MgSi11C11 [P3m1], (11-20) slab
functional: DFT (PBEsol)
surface energy per unit area: 3.03 J m-2

BaCu2F8 [C2]
functional: DFT (r2SCAN)
NLO coefficient d_powder: 8.71 pm/V
maximum second-order NLO coefficient d for co-polarized fundamental and SH waves: 20.4 pm/V
Miller's rule coefficient Δ: 0.555 pm/V

PtV2Se6 [C2/m]
functional: r2SCAN+rVV10
nearest-neighbour Pt–Se distance: 2.44 angstrom
nearest-neighbour V–Se distance: 2.50 angstrom

BaSr2MgSi2O8 [P-3m1]
functional: r2SCAN+rVV10
ρ: 4.77 g/cm3
decomposition energy ΔE_d (compound minus competing phases): -23 meV atom⁻¹
E_coh: 6.21 eV per atom